Computed values

r2SCAN+rVV10 with HSE06 band edges run on haidingerite (CaHAsO4·H2O), interstitial Ca, in the growth regime where the defect forms most readily (remark: further charges may be stable) finished: formation energy at the VBM for charge state +2 = -4.99 eV, formation energy at the VBM for charge state 0 = 2.05 eV
r2SCAN with HSE06 band edges run on chalcopyrite-type CuN2P, Li replacing Cu, host decomposition products as atomic reservoirs finished: formation energy at the VBM for charge state +1 = -0.02 eV, formation energy at the VBM for charge state 0 = 0.07 eV
r2SCAN+rVV10 with HSE06 band edges run on InSiTe3 (P-31m), N replacing Te, in the growth regime where the defect forms most readily finished: formation energy at the VBM for charge state 0 = 4.10 eV, formation energy at the VBM for charge state -1 = 4.12 eV
r2SCAN+rVV10 with HSE06 band edges run on La4Bi2S9 (Pnma), Bi on La's site, site 4c at 0.32 0.25 0.27, in the growth that favours it most (remark: further charges may be stable) finished: formation energy at the VBM for charge state 0 = 0.20 eV
r2SCAN with HSE06 band edges run on Mg3S2Se (Immm), F replacing Se, in the growth regime where the defect forms most readily (remark: further charges may be stable) finished: formation energy at the VBM for charge state +1 = -1.25 eV
r2SCAN with HSE06 band edges run on pyrite N2Pt, N vacancy, host decomposition products as atomic reservoirs (remark: further charges may be stable) finished: formation energy at the VBM for charge state +1 = 1.87 eV, formation energy at the VBM for charge state 0 = 2.64 eV, formation energy at the VBM for charge state -1 = 3.99 eV
r2SCAN with HSE06 band edges run on Ga2O4Zn (Imma), Ce replacing Zn, in the growth regime where the defect forms most readily (remark: further charges may be stable) finished: formation energy at the VBM for charge state +2 = -2.19 eV
r2SCAN with HSE06 band edges run on BrHK2O (P21/m), Br on the O site, in the growth regime where the defect forms most readily finished: formation energy at the VBM for charge state 0 = 3.88 eV, formation energy at the VBM for charge state -1 = 7.62 eV
r2SCAN with HSE06 band edges run on AlLa3MgS7 (P63), Pr replacing La, in the growth regime where the defect forms most readily finished: formation energy at the VBM for charge state +2 = 0.12 eV, formation energy at the VBM for charge state 0 = 0.00 eV
r2SCAN+rVV10 with HSE06 band edges run on Ge2SiAs3 (C2/m), Se on As's site, site 4i at 0.34 0 0.33, in the growth that favours it most finished: formation energy at the VBM for charge state +1 = 0.41 eV, formation energy at the VBM for charge state 0 = 1.47 eV, formation energy at the VBM for charge state -1 = 2.66 eV
r2SCAN with HSE06 band edges run on Cu2CdSiTeSe3 (Cm), Si vacancy, in the growth that favours it most finished: formation energy at the VBM for charge state +1 = 2.44 eV, formation energy at the VBM for charge state -4 = 7.37 eV
r2SCAN+rVV10 with HSE06 band edges run on Mg2Sb2Sr (P-3m1), Mn replacing Mg, in the growth regime where the defect forms most readily finished: formation energy at the VBM for charge state -1 = 1.57 eV, formation energy at the VBM for charge state -2 = 3.39 eV
r2SCAN+rVV10 with HSE06 band edges run on chalcopyrite AgGaSe2 (I-42d), Ga vacancy, in the growth that favours it most (remark: further charges may be stable) finished: formation energy at the VBM for charge state +3 = 2.42 eV, formation energy at the VBM for charge state +2 = 2.16 eV, formation energy at the VBM for charge state +1 = 2.25 eV, formation energy at the VBM for charge state -2 = 3.12 eV, formation energy at the VBM for charge state -3 = 4.31 eV
r2SCAN with HSE06 band edges run on PtSiSb (Pbca), Pt vacancy, in the growth that favours it most finished: formation energy at the VBM for charge state 0 = 2.82 eV, formation energy at the VBM for charge state -1 = 3.23 eV, formation energy at the VBM for charge state -2 = 3.77 eV
r2SCAN+rVV10 with HSE06 band edges run on Cd4Se5Zn (R3m), N replacing Se, 3a site (0, 0, 0.65), most favorable growth conditions for the defect (remark: further charges may be stable) finished: formation energy at the VBM for charge state -1 = 3.52 eV
r2SCAN with HSE06 band edges run on AlCu2InSe4 (I-42m), Al on the In site, in the growth regime where the defect forms most readily finished: formation energy at the VBM for charge state 0 = 0.12 eV
r2SCAN with HSE06 band edges run on AgGaMg2S4 (I-42m), Ga on the Mg site, in the growth regime where the defect forms most readily finished: formation energy at the VBM for charge state +1 = -1.45 eV, formation energy at the VBM for charge state -1 = 4.34 eV
r2SCAN with HSE06 band edges run on brannerite-type CdO6V2 (C2/m), F replacing O, 4i site, fractional coordinates 0.33, 0, 0.87, growth regime where this defect forms most readily (remark: further charges may be stable) finished: formation energy at the VBM for charge state +1 = -2.23 eV, formation energy at the VBM for charge state 0 = 0.13 eV
r2SCAN+rVV10 with HSE06 band edges run on Cd4SSeTe2 (I-42m), Li replacing Cd, in the growth regime where the defect forms most readily finished: formation energy at the VBM for charge state 0 = 1.13 eV, formation energy at the VBM for charge state -1 = 1.20 eV
r2SCAN with HSE06 band edges run on Cu2TiSe3 (C2/m), interstitial Se, in the growth that favours it most (remark: further charges may be stable) finished: formation energy at the VBM for charge state 0 = 2.39 eV
r2SCAN with HSE06 band edges run on Li8O6Pb (R-3), Cr replacing Li, 18f position, fractional coordinates 0.02, 0.37, 0.88, synthesis conditions most favouring the defect (remark: further charges may be stable) finished: formation energy at the VBM for charge state +5 = -3.63 eV, formation energy at the VBM for charge state +4 = -3.74 eV, formation energy at the VBM for charge state +3 = -3.23 eV, formation energy at the VBM for charge state +2 = -0.78 eV, formation energy at the VBM for charge state +1 = 1.90 eV, formation energy at the VBM for charge state 0 = 4.94 eV
r2SCAN with HSE06 band edges run on BiCuO8W2 (P-1), Sn replacing Bi, in the growth regime where the defect forms most readily finished: formation energy at the VBM for charge state -1 = 2.32 eV
r2SCAN+rVV10 with HSE06 band edges run on Cd4SeTe3 (Pmm2), Cd vacancy, 1a site (0, 0, 0), most favorable growth conditions for the defect (remark: further charges may be stable) finished: formation energy at the VBM for charge state +3 = 1.71 eV, formation energy at the VBM for charge state +2 = 1.49 eV, formation energy at the VBM for charge state 0 = 1.73 eV, formation energy at the VBM for charge state -1 = 2.06 eV, formation energy at the VBM for charge state -2 = 2.71 eV
r2SCAN with HSE06 band edges run on Li3NbO4 (P2/c), H interstitial, in the growth regime where the defect forms most readily (remark: further charges may be stable) finished: formation energy at the VBM for charge state +1 = -2.19 eV, formation energy at the VBM for charge state 0 = 2.45 eV, formation energy at the VBM for charge state -1 = 6.99 eV